[the study of a defect in HSE06 (with r2SCAN's lattice and size correction)] beta-silicon nitride (space group P6_3/m), As_Si: HSE06 donor ionization energy = 2.61 eV, acceptor transition level of the defect above the valence band maximum (HSE06) = 3.15 eV, HSE06-calculated depth ΔE of the deepest defect level from the closer of E_c and E_v = 2.61 eV
[a hydrogen-like model (on r2SCAN's band mass)] tetragonal Ag2CuPSe4 (space group I-4), Al_i (remark: a hydrogen-like estimate): HSE06 donor ionization energy = 0.01 eV
[the study of a defect in HSE06 (with r2SCAN+rVV10's lattice and size correction)] monoclinic Cu2ZnGeTe3S (space group Cm), H_i: HSE06 donor ionization energy = 0.19 eV, acceptor transition level of the defect above the valence band maximum (HSE06) = 0.45 eV, HSE06-calculated depth ΔE of the deepest defect level from the closer of E_c and E_v = 0.19 eV, HSE06 formation energy of H_i⁺ at the VBM (H2 gas reference) = 1.48 eV